DFT results

DFT-r2SCAN gives Cr1 Cs1 P2 S7 [C2] a formation energy of -0.75 eV per atom.
DFT-r2SCAN predicts that C1 Hf6 P2 [P2_1/c] has a states at Fermi level with spin-orbit coupling of 0.51 per eV per atom and a cohesive energy with spin-orbit coupling of 6.58 eV/atom.
HSE06+SOC gives positive charge carriers (holes) in calcium tetrafluoroborate [C2/m] (remark: The holes are so heavy that they may hop rather than move in bands, which the calculation assumes) a highest power factor over relaxation time (300 K) of 8.0 ×10¹⁰ W/(m K² s), a highest power factor over relaxation time (600 K) of 7.4 ×10¹⁰ W/(m K² s) and a highest power factor over relaxation time (900 K) of 6.4 ×10¹⁰ W/(m K² s).
r²SCAN and r²SCAN+rVV10 gives Ge1 P4 Sr4 [P-43n] a static dielectric constant of 15.2.
r²SCAN+rVV10 gives Cl5 Cs3 Cu1 [Ibam] a gap slope with pressure of -100 meV/GPa, a calculated gap slope with log volume of 1.51 eV, a calculated least direct gap slope with log volume of 1.38 eV, a log moment slope with log volume of 0.03 and a hydrostatic bulk modulus of 15.1 GPa.
DFT-r2SCAN predicts that As3 Ge1 Mg1 Rh6 [P-6m2] has a unscreened plasma energy of free electrons of 2.97 eV, a least unscreened plasma energy over polarisations of 2.91 eV, a lowest plasmon of 20.16 eV, a sunlight absorbed by an opaque piece of 47 %, a daylight through a 10 nm film of 25 % and a width of hyperbolic range of 0.00 eV.
DFT-r2SCAN gives Mg2 Ru2 Y1 [I4/mmm] a density of 5.618 g/cm³, a mean distance to the nearest neighbour of 2.639 Å, a lattice constant a of 4.151 Å, a lattice constant c of 11.65 Å and a mean distance from the Ru site to its 5 nearest neighbours of 2.639 Å.
r²SCAN with HSE06 band edges predicts that the V3B2/GaN(000-1) contact (remark: this method failed its lab check) has an electron barrier of 1.01 eV and a hole barrier of 2.14 eV.